Calculated properties

According to DFT-r2SCAN, Ge2 N1 P3 [#4] has a volume of the unit cell (Z = 2) of 197.1 Å³. At the rSCAN level, CsCl-type ZrRu shows a unit cell volume (Z = 1) of 34.59 Å³ and a volume per atom of 17.29 Å³.